Within r2SCAN+U+rVV10, Tc3ScCu3PrO12 (P2/c, No. 13) (remark: 4f moments left out) is found to have a magnetization allowing for noncollinear spins of 0.05 T and a net magnetization per magnetic atom after relaxation of the spin directions of 0.17 μ_B.

Within r2SCAN, orthorhombic perovskite FeSmO3 (remark: 4f moments left out) is found to have a magnetization allowing for noncollinear spins of 0.00 T and a net magnetization per magnetic atom after relaxation of the spin directions of 0.00 μ_B.